| Formula | Space group | System | Method | Remark | Result |
|---|---|---|---|---|---|
| bixbyite In2O3 | - | N-Ge pair (NO–GeIn) | DFT-HSE06 | - | charge-state transition level (0/3+) referenced to the VBM 1.58 eV; charge-state transition level (0/3+) under the CBM 1.03 eV |
| clinoenstatite (MgSiO3) | P21/c | Pr on Mg's site, site 4e at 0.24 0.01 0.46 | r2SCAN with HSE06 band edges | 4f levels left out | charge-state transition level (0/1+) referenced to the VBM 5.78 eV; charge-state transition level (0/1+) under the CBM 0.94 eV; charge-state transition level (1-/0) referenced to the VBM 5.79 eV; charge-state transition level (1-/0) under the CBM 0.94 eV |
| langasite-type Ca3Al3NbSi2O14 | - | Si-site vacancy (VSi) | r2SCAN with HSE06 band edges | further charges may be stable | charge-state transition level (4-/3-) referenced to the VBM 3.98 eV; charge-state transition level (4-/3-) under the CBM 1.62 eV |
| sapphire (Al2O3) | - | Zr-C pair (ZrAl–CO) | PBE0 | C_O–Zr_Al(-2) is lower with its parts further apart; C_O–Zr_Al(-2) has rearranged away from the named sites; the host may rearrange around C_O–Zr_Al(-2) | charge-state transition level (2-/1-) referenced to the VBM 7.83 eV |
| Hg2P2Se6 | #15 | Cl atom occupying a Se lattice site (ClSe), 8f site at (0.21, 0.11, 0.16) | r2SCAN+rVV10 with HSE06 band edges | - | charge-state transition level (1-/1+) referenced to the VBM 1.14 eV; charge-state transition level (1-/1+) under the CBM 0.75 eV |
| a-SiO2 | - | Mg atom occupying a Si site (MgSi), mean of the individual site values | DFT-HSE06 | this method failed its lab check; a learned potential made the glass; HSE06 spreads holes too much in silica | charge-state transition level (1-/0) referenced to the VBM 3.01 eV; charge-state transition level (1-/0) under the CBM 4.48 eV; charge-state transition level (2-/1-) referenced to the VBM 3.80 eV; charge-state transition level (2-/1-) under the CBM 3.69 eV |
| CsTmS2 | #166 | Cs-site vacancy (VCs) | r2SCAN+rVV10 with HSE06 band edges | further charges may be stable; 4f levels left out | charge-state transition level (1-/0) referenced to the VBM 0.36 eV; charge-state transition level (1-/0) under the CBM 2.64 eV |
| CuHg2BS4 | I-4 | Mg on Cu's site | DFT-HSE06 | further charges may be stable | charge-state transition level (0/1+) referenced to the VBM 1.25 eV; charge-state transition level (0/1+) under the CBM 0.00 eV |
| HfO2 | #29 | Ti-Al pair (TiHf–AlHf) | DFT-r2SCAN | - | charge-state transition level (1-/0) referenced to the VBM 0.34 eV; charge-state transition level (2-/1-) referenced to the VBM 3.57 eV; charge-state transition level (3-/2-) referenced to the VBM 4.47 eV |
| Ba4Nb2TeO12 | #160 | Dy atom occupying a Ba lattice site (DyBa), Wyckoff site 3a, x = 0, y = 0, z = 0 | DFT-HSE06 | 4f levels left out | charge-state transition level (1-/1+) referenced to the VBM 2.61 eV; charge-state transition level (1-/1+) under the CBM 1.82 eV |
| C10H8Dy2N4O14S | #15 | O-site vacancy (VO), 8f site at (0.24, 0.4, 0.68) | DFT-HSE06 | further charges may be stable; 4f levels left out | charge-state transition level (0/2+) referenced to the VBM 1.86 eV; charge-state transition level (0/2+) under the CBM 2.65 eV |
| HoTaO4 | C2/c | Co on Ta's site | DFT-HSE06 | 4f levels left out | charge-state transition level (2-/1-) referenced to the VBM 1.77 eV; charge-state transition level (2-/1-) under the CBM 3.94 eV; charge-state transition level (3-/2-) referenced to the VBM 3.19 eV; charge-state transition level (3-/2-) under the CBM 2.53 eV |